| Formula | Symmetry | Functional | Result |
|---|---|---|---|
| tetragonal TiGeO₄ | I4₁/a | r²SCAN+rVV10+SOC | volume of the unit cell 225.2 Å³; number of atoms in the cell 24 |
| monoclinic CsRbP₂F₈ | C2 | LDA | volume of the unit cell 425.4 Å³; number of atoms in the cell 24 |
| monoclinic Pb₁₆HfTi₇O₃₂ | Cm | r²SCANh | volume of the unit cell 2017 Å³; number of formula units Z 2 |
| α-PbO2-type titania | - | LDA | volume of the unit cell 118.5 Å³; number of atoms in the cell 12 |
| monoclinic Sc₃Au₂Al₄ | C2/m | r²SCAN | volume of the unit cell (Z = 2) 331.5 Å³ |
| tetragonal ZnGa₂ | P4/mmm | PET-OMat-S (machine-learned potential) | volume of the unit cell (Z = 1) 54.87 Å³ |
| triclinic C₁₆H₄I₄N₄ | P1̄ | r²SCAN+D3(BJ) | volume of the unit cell (28 atoms) 422.8 Å³ |
| tetragonal Ba₂BiTaO₆ | I4/m | PET-OMAD-S (machine-learned potential) | volume of the unit cell 311.1 Å³; number of formula units Z 2; volume per atom 15.55 Å³ |
| FeSn(SeO3)2 | P63/mmc | r²SCAN+U+rVV10 | volume of the unit cell (20 atoms) 336.6 Å³; volume per atom 16.83 Å³ |
| tetragonal NbRuSi₂ | I4̄m2 | PET-OMat-S (machine-learned potential) | volume of the unit cell (Z = 2) 115.8 Å³ |
| B2 YAu | Pm3̄m | PET-MAD-S 1.6 (machine-learned potential) | volume of the unit cell 46.61 Å³; number of atoms in the cell 2; volume per atom 23.31 Å³ |
| hexagonal Fr₆O₂IBr | P6̄m2 | MS-PBEl | volume of the unit cell 462.1 Å³; number of formula units Z 1 |
| Sr(NO3)2 | Pa-3 | vdW-DF-cx | volume of the unit cell (Z = 4) 469.1 Å³ |
| trigonal Zr₄As₅ | P3̄m1 | r²SCAN | volume of the unit cell (9 atoms) 195.8 Å³ |
| B1 hafnium mononitride | - | r²SCAN+rVV10 | volume of the unit cell 91.40 Å³; number of formula units Z 4 |
| CrIr2V3O12 | Imma | r²SCAN+U | volume of the unit cell 979.2 Å³; number of formula units Z 4; volume per atom 13.60 Å³ |